At the r²SCAN level, TaWMo (Fmm2) shows a volume of the unit cell of 196.8 Å³ and a number of atoms in the cell of 12.
According to MACE-MPA-0 (machine-learned potential), monoclinic InGa₃Al₂P₆ (#5) has a volume of the conventional unit cell (Z = 2) of 522.8 Å³.
At the GGA-PBEsol level, ZnV4GaC2 (P-6m2) shows a volume of the unit cell (Z = 1) of 92.92 Å³.
According to MACE-MPA-0 (machine-learned potential), rhombohedral SiAl₂C (#166) has a cell volume (hexagonal axes, 12 atoms) of 171.8 Å³.
According to r²SCAN, ScIn (P4/mmm) has a unit cell volume (2 atoms) of 44.58 Å³.
According to r²SCAN+SOC, Mo4SnGeC2 (P-6m2) has a unit-cell volume of 112.1 Å³ and a number of formula units Z of 1.
At the r²SCAN+D3(BJ) level, MgSb2O6 (P42/mnm) shows a volume of the unit cell (Z = 2) of 200.0 Å³.
According to GGA-PBEsol, SrLaAg2Ga2 (P-3m1) has a unit cell volume (6 atoms) of 144.1 Å³.
At the HSE level, HfV2N (P4/nmm) shows a cell volume (Z = 2) of 101.1 Å³.
According to r²SCAN, TaRuN2 (P321) has a unit cell volume (12 atoms) of 132.7 Å³ and a volume per atom of 11.06 Å³.
At the r²SCAN+D4 level, hexagonal BiSeCl (#186) shows a volume of the unit cell of 179.7 Å³ and a number of atoms in the cell of 6.
According to r²SCAN, cubic HfAuIn (#216) has a cell volume of 264.9 Å³ and a number of atoms in the cell of 12.